Computed values

## rhombohedral MgAl10O16 (R3m)
r2SCAN meta-GGA results
thermal pressure at 300 K (a): 3.2 MPa/K
thermal pressure at 300 K (b): 3.2 MPa/K
thermal pressure at 300 K (c): 2.8 MPa/K